Computed values

LDA predicts that Sn2TiSe6 (space group No. 148) (remark: doubtful: it relaxed to a cell whose proportions differ from the given one's by over 8%) has a volume of the conventional unit cell (hexagonal axes) of 625.6 Å³ and a number of atoms in the cell of 27. PET-MAD-S 1.6+D3(BJ) (machine-learned potential) gives CaYAgSSe2 (space group No. 63) a conventional cell volume (Z = 4) of 550.9 Å³. LAK predicts that Pb2SnTiO6 (space group No. 99) has a unit cell volume (10 atoms) of 135.6 Å³. r²SCAN gives EuIrGe (space group No. 62) a unit cell volume (Z = 4) of 236.0 Å³.